Formula, Symmetry, Functional, Result
PrDyCrN4 (praseodymium dysprosium chromium nitride), #11, DFT (r2SCAN), unit-cell volume (14 atoms) 197.7 Å³
Mg3SiO, #221, hybrid DFT (HSE06), unit-cell volume 73.35 Å³; number of atoms in the cell 5
Gd-Ni compound GdNi, #63, DFT (r2SCAN), unit-cell volume 162.9 Å³; number of formula units Z 4; volume per atom 20.36 Å³
Ti2Hf3WC3 (titanium hafnium tungsten carbide), #156, rev-vdW-DF2, unit-cell volume (9 atoms) 130.6 Å³
CuInGeS3, #40, DFT-PBEsol, unit-cell volume (Z = 4) 456.6 Å³; volume per atom 19.03 Å³
rock-salt SrO, -, "PBEsol, at 300 K with vibrations, on the crystal relaxed again in that", unit-cell volume (Z = 4) 136.3 Å³
Hf4Ir4Bi3Sb (hafnium iridium bismuth antimonide), #215, r²SCANh, unit-cell volume 257.5 Å³; number of atoms in the cell 12
Ir4In4AlB, C2/m, PET-OMAD-S (machine-learned potential), unit-cell volume (Z = 2) 330.8 Å³; volume per atom 16.54 Å³
LaZn2GaGe, P4/nmm, DFT (r2SCAN), unit-cell volume (10 atoms) 194.9 Å³; volume per atom 19.49 Å³
EuRe2O8 (europium rhenium oxide), #164, r²SCAN+rVV10, unit-cell volume (11 atoms) 175.0 Å³
RbYbGaTe3 (rubidium ytterbium gallium telluride), #63, r²SCAN+rVV10, unit-cell volume (24 atoms) 837.6 Å³
BaSe, Cmcm, r²SCAN+rVV10, unit-cell volume 267.2 Å³; number of atoms in the cell 8
Pt-Ag compound Pt2Ag5, #12, EAM (force field), unit-cell volume (Z = 2) 222.5 Å³; volume per atom 15.89 Å³
ordered YHf0.5Zr0.5Rh6, #139, DFT-PBEsol, unit-cell volume 491.1 Å³; number of atoms in the cell 32
Nb5C4N, I4/m, DFT (r2SCAN), unit-cell volume (Z = 2) 223.4 Å³
PbCu2O3 (lead copper oxide), #59, DFT-PBEsol, unit-cell volume 166.1 Å³; number of formula units Z 2